Computed values

Crystal  Symmetry  Theory  Result
FrCu3S2  P-3m1  r²SCAN  cell volume per atom 28 A^3/atom
tetragonal Ga2SnTe  I-42d, No. 122  r²SCAN+rVV10  net magnetic moment μ 0.0 Bohr magnetons per atom
monoclinic Li2CeSe3  C2/m, No. 12  r²SCAN  minimum Li–Se interatomic distance 2.80 Å; minimum Ce–Se interatomic distance 2.84 Å
EuMnOTe2  C2/m  r²SCAN  europium 5d density of states at the Fermi energy per eV per europium atom 0.075; europium 4f density of states at the Fermi energy per eV per europium atom 2.97; manganese 3d density of states at the Fermi energy per eV per manganese atom 0.17; oxygen 2p density of states at the Fermi energy per eV per oxygen atom 0.17; tellurium 5s density of states at the Fermi energy per eV per tellurium atom 0.015; tellurium 5p density of states at the Fermi energy per eV per tellurium atom 0.44